First-principles data

compound	symmetry	functional	remark	result
triclinic ZnGa<sub>2</sub>Te<sub>3</sub>S	P1	r2SCAN	signs depend on the cell's orientation	NLO coefficient d31 6.91 pm/V; NLO coefficient d12 -6.37 pm/V; NLO coefficient d23 -6.06 pm/V; NLO coefficient d33 0.97 pm/V
β-Na<sub>3</sub>PS<sub>4</sub>	-	r2SCAN	signs depend on the cell's orientation	NLO coefficient d14 9.91 pm/V
Zn(IO3)2	P21	r2SCAN	signs depend on the cell's orientation	NLO coefficient d22 7.67 pm/V; NLO coefficient d23 7.38 pm/V; NLO coefficient d16 6.32 pm/V; NLO coefficient d14 -0.06 pm/V
KLaSiSe4	P21	r2SCAN	signs depend on the cell's orientation	NLO coefficient d22 5.48 pm/V; NLO coefficient d16 -3.25 pm/V; NLO coefficient d23 -2.23 pm/V; NLO coefficient d14 0.25 pm/V
tetragonal TiGeO<sub>4</sub>	I-4m2	r2SCAN	signs depend on the cell's orientation	NLO coefficient d31 -9.32 pm/V
triclinic GaSeS	P1	r2SCAN	signs depend on the cell's orientation	NLO coefficient d11 61.1 pm/V; NLO coefficient d23 34.8 pm/V; NLO coefficient d12 31.5 pm/V; NLO coefficient d31 -31.1 pm/V; NLO coefficient d22 27.7 pm/V; NLO coefficient d32 -27.0 pm/V
monoclinic CaSb<sub>2</sub>F<sub>12</sub>	C2	r2SCAN	signs depend on the cell's orientation	NLO coefficient d22 -0.16 pm/V; NLO coefficient d16 0.16 pm/V; NLO coefficient d23 0.00 pm/V; NLO coefficient d14 0.00 pm/V
orthorhombic Bi<sub>2</sub>SiO<sub>5</sub>	Cmc2<sub>1</sub>	r2SCAN	signs depend on the cell's orientation	NLO coefficient d32 -2.62 pm/V; NLO coefficient d33 -1.43 pm/V; NLO coefficient d31 0.29 pm/V
Zn2TeSe	P-4m2	r2SCAN	signs depend on the cell's orientation	NLO coefficient d31 34.6 pm/V
orthorhombic Ga<sub>2</sub>Te<sub>2</sub>S	Imm2	r2SCAN	signs depend on the cell's orientation	NLO coefficient d31 -60.5 pm/V; NLO coefficient d32 57.7 pm/V; NLO coefficient d33 -22.0 pm/V
orthorhombic Cd<sub>3</sub>SeS<sub>2</sub>	Fdd2	r2SCAN	signs depend on the cell's orientation	NLO coefficient d32 19.6 pm/V; NLO coefficient d31 -19.5 pm/V; NLO coefficient d33 -0.01 pm/V
monoclinic Rb<sub>3</sub>VO(CO<sub>3</sub>)(O<sub>2</sub>)<sub>2</sub>	Cm	r2SCAN	signs depend on the cell's orientation	NLO coefficient d31 1.92 pm/V; NLO coefficient d11 1.90 pm/V; NLO coefficient d13 1.63 pm/V; NLO coefficient d12 -1.08 pm/V; NLO coefficient d32 0.81 pm/V; NLO coefficient d33 0.34 pm/V
CuBSeS	Cc	r2SCAN	signs depend on the cell's orientation	NLO coefficient d31 -11.1 pm/V; NLO coefficient d32 10.0 pm/V; NLO coefficient d13 -5.96 pm/V; NLO coefficient d12 -3.34 pm/V; NLO coefficient d33 -1.70 pm/V; NLO coefficient d11 0.60 pm/V
orthorhombic BaTa<sub>6</sub>O<sub>16</sub>	Amm2	r2SCAN	signs depend on the cell's orientation	NLO coefficient d32 1.87 pm/V; NLO coefficient d33 -1.13 pm/V; NLO coefficient d31 1.08 pm/V
langasite-type La<sub>3</sub>Ga<sub>5</sub>ZrO<sub>14</sub>	-	r2SCAN	signs depend on the cell's orientation	NLO coefficient d11 -2.05 pm/V
monoclinic InNb<sub>3</sub>O<sub>9</sub>	P2<sub>1</sub>	r2SCAN	signs depend on the cell's orientation	NLO coefficient d22 5.12 pm/V; NLO coefficient d23 1.90 pm/V; NLO coefficient d14 1.29 pm/V; NLO coefficient d16 0.45 pm/V
rhombohedral YScIn<sub>2</sub>O<sub>6</sub>	R3	r2SCAN	signs depend on the cell's orientation	NLO coefficient d22 -0.98 pm/V; NLO coefficient d11 0.82 pm/V; NLO coefficient d31 0.82 pm/V; NLO coefficient d33 -0.57 pm/V
chalcopyrite CuAlS<sub>2</sub>	I-42d	r2SCAN	signs depend on the cell's orientation	NLO coefficient d14 -5.45 pm/V
monoclinic BaAg<sub>2</sub>SnSe<sub>2</sub>S<sub>2</sub>	C2	r2SCAN	signs depend on the cell's orientation	NLO coefficient d23 15.9 pm/V; NLO coefficient d22 -12.6 pm/V; NLO coefficient d16 -8.47 pm/V; NLO coefficient d14 -1.65 pm/V
monoclinic Na<sub>2</sub>BaSi<sub>2</sub>O<sub>6</sub>	P2<sub>1</sub>	r2SCAN	signs depend on the cell's orientation	NLO coefficient d22 -0.35 pm/V; NLO coefficient d16 0.22 pm/V; NLO coefficient d14 0.03 pm/V; NLO coefficient d23 -0.01 pm/V
rhombohedral Al<sub>3</sub>O<sub>3</sub>(PO<sub>4</sub>)	R3m	r2SCAN	signs depend on the cell's orientation	NLO coefficient d33 0.82 pm/V; NLO coefficient d22 -0.51 pm/V; NLO coefficient d31 -0.14 pm/V
monoclinic Zn<sub>2</sub>GeSiN<sub>4</sub>	P2<sub>1</sub>	r2SCAN	signs depend on the cell's orientation	NLO coefficient d22 3.80 pm/V; NLO coefficient d23 -2.30 pm/V; NLO coefficient d16 -1.76 pm/V; NLO coefficient d14 0.61 pm/V
LiTcO4·3H2O	P63mc	r2SCAN	signs depend on the cell's orientation	NLO coefficient d31 1.09 pm/V; NLO coefficient d33 0.30 pm/V
tetragonal ordered Mg<sub>0.5</sub>Hg<sub>0.5</sub>Te	P-4m2	r2SCAN	signs depend on the cell's orientation	NLO coefficient d31 -86.9 pm/V